r²SCAN+rVV10 run on K5CuPoO2 in P4/mmm finished: u_rms of O along c at 298 K = 0.116 angstrom, r.m.s. amplitude of thermal vibration of O transverse to the c-axis at T = 298 K = 0.137 angstrom
r²SCAN+rVV10 run on PtAsS4 in C2/m finished: u_rms(Pt) along a at 298 K = 0.092 angstrom, rms displacement u_rms of Pt along [010] at T = 298 K = 0.064 angstrom, u_rms of Pt along c at 298 K = 0.066 angstrom, u_rms(As) along a at 298 K = 0.117 angstrom, rms displacement u_rms of As along [010] at T = 298 K = 0.078 angstrom, u_rms of As along c at 298 K = 0.079 angstrom
r2SCAN run on Ba2AgO2F in R-3m finished: u_rms of Ag along c at 298 K = 0.144 angstrom, r.m.s. amplitude of thermal vibration of Ag transverse to the c-axis at T = 298 K = 0.151 angstrom, u_rms of Ba along c at 298 K = 0.152 angstrom, r.m.s. amplitude of thermal vibration of Ba transverse to the c-axis at T = 298 K = 0.111 angstrom, u_rms of O along c at 298 K = 0.152 angstrom, r.m.s. amplitude of thermal vibration of O transverse to the c-axis at T = 298 K = 0.127 angstrom
r2SCAN run on Ba3CaIr2O9 in P-3m1 finished: u_rms of O along c at 298 K = 0.092 angstrom, r.m.s. amplitude of thermal vibration of O transverse to the c-axis at T = 298 K = 0.092 angstrom
r2SCAN run on Rb2LiAsO4 in Cmc21 finished: u_rms(As) along a at 298 K = 0.095 angstrom, rms displacement u_rms of As along [010] at T = 298 K = 0.115 angstrom, u_rms of As along c at 298 K = 0.102 angstrom, u_rms(O) along a at 298 K = 0.135 angstrom, rms displacement u_rms of O along [010] at T = 298 K = 0.148 angstrom, u_rms of O along c at 298 K = 0.135 angstrom
r²SCAN+rVV10 run on Nd2TeS2 in P-3m1 finished: u_rms of Nd along c at 298 K = 0.095 angstrom, r.m.s. amplitude of thermal vibration of Nd transverse to the c-axis at T = 298 K = 0.097 angstrom, u_rms of Te along c at 298 K = 0.089 angstrom, r.m.s. amplitude of thermal vibration of Te transverse to the c-axis at T = 298 K = 0.102 angstrom, u_rms of S along c at 298 K = 0.096 angstrom, r.m.s. amplitude of thermal vibration of S transverse to the c-axis at T = 298 K = 0.099 angstrom
r²SCAN+rVV10 run on MgCdSn2As4 in I-4 finished: u_rms of As along c at 298 K = 0.111 angstrom, r.m.s. amplitude of thermal vibration of As transverse to the c-axis at T = 298 K = 0.108 angstrom
r²SCAN+rVV10 run on KGe3As3 in Pnma finished: u_rms(K) along a at 298 K = 0.197 angstrom, rms displacement u_rms of K along [010] at T = 298 K = 0.147 angstrom, u_rms of K along c at 298 K = 0.154 angstrom, u_rms(Ge) along a at 298 K = 0.117 angstrom, rms displacement u_rms of Ge along [010] at T = 298 K = 0.098 angstrom, u_rms of Ge along c at 298 K = 0.125 angstrom
r²SCAN+rVV10 run on RbPrS2 in R-3m finished: u_rms of Rb along c at 298 K = 0.112 angstrom, r.m.s. amplitude of thermal vibration of Rb transverse to the c-axis at T = 298 K = 0.132 angstrom, u_rms of Pr along c at 298 K = 0.101 angstrom, r.m.s. amplitude of thermal vibration of Pr transverse to the c-axis at T = 298 K = 0.084 angstrom, u_rms of S along c at 298 K = 0.099 angstrom, r.m.s. amplitude of thermal vibration of S transverse to the c-axis at T = 298 K = 0.096 angstrom
r2SCAN run on SrCaAg2P2 in P-3m1 finished: u_rms of Sr along c at 298 K = 0.093 angstrom, r.m.s. amplitude of thermal vibration of Sr transverse to the c-axis at T = 298 K = 0.100 angstrom, u_rms of Ca along c at 298 K = 0.096 angstrom, r.m.s. amplitude of thermal vibration of Ca transverse to the c-axis at T = 298 K = 0.110 angstrom, u_rms of Ag along c at 298 K = 0.124 angstrom, r.m.s. amplitude of thermal vibration of Ag transverse to the c-axis at T = 298 K = 0.098 angstrom
r2SCAN run on RbEu(SO4)2 in C2/c finished: u_rms(S) along a at 298 K = 0.108 angstrom, rms displacement u_rms of S along [010] at T = 298 K = 0.093 angstrom, u_rms of S along c at 298 K = 0.098 angstrom, u_rms(O) along a at 298 K = 0.126 angstrom, rms displacement u_rms of O along [010] at T = 298 K = 0.116 angstrom, u_rms of O along c at 298 K = 0.122 angstrom
r2SCAN run on LS2 in Ccc2 finished: u_rms(O) along a at 298 K = 0.096 angstrom, rms displacement u_rms of O along [010] at T = 298 K = 0.098 angstrom, u_rms of O along c at 298 K = 0.089 angstrom
r2SCAN run on Y4TiSi2O9F6 in Cmcm finished: u_rms(F) along a at 298 K = 0.109 angstrom, rms displacement u_rms of F along [010] at T = 298 K = 0.098 angstrom, u_rms of F along c at 298 K = 0.110 angstrom
r2SCAN run on Cr3AlC2 in P63/mmc finished: u_rms of Cr along c at 298 K = 0.061 angstrom, r.m.s. amplitude of thermal vibration of Cr transverse to the c-axis at T = 298 K = 0.063 angstrom, u_rms of Al along c at 298 K = 0.066 angstrom, r.m.s. amplitude of thermal vibration of Al transverse to the c-axis at T = 298 K = 0.086 angstrom, u_rms of C along c at 298 K = 0.069 angstrom, r.m.s. amplitude of thermal vibration of C transverse to the c-axis at T = 298 K = 0.064 angstrom
r2SCAN run on Li3BS3 in Pnma finished: u_rms(Li) along a at 298 K = 0.155 angstrom, rms displacement u_rms of Li along [010] at T = 298 K = 0.168 angstrom, u_rms of Li along c at 298 K = 0.167 angstrom, u_rms(B) along a at 298 K = 0.119 angstrom, rms displacement u_rms of B along [010] at T = 298 K = 0.117 angstrom, u_rms of B along c at 298 K = 0.118 angstrom
r2SCAN run on Bi2Ge3O9 in P63/m finished: u_rms of Bi along c at 298 K = 0.082 angstrom, r.m.s. amplitude of thermal vibration of Bi transverse to the c-axis at T = 298 K = 0.095 angstrom, u_rms of Ge along c at 298 K = 0.087 angstrom, r.m.s. amplitude of thermal vibration of Ge transverse to the c-axis at T = 298 K = 0.075 angstrom, u_rms of O along c at 298 K = 0.141 angstrom, r.m.s. amplitude of thermal vibration of O transverse to the c-axis at T = 298 K = 0.117 angstrom